{"compound": "BiV₃O₆", "space_group": "Pbcm, no. 57", "method": "r2SCAN+U+rVV10", "magnetization M [Bohr magnetons per atom]": 0.2}
{"compound": "amorphous HfO₂ with a crystalline RhW overlayer, with 2 O/nm² at the interface", "method": "DFT (r2SCAN)", "remark": "a learned potential made the glass; this method failed its lab check", "effective metal work function [eV]": 4.539}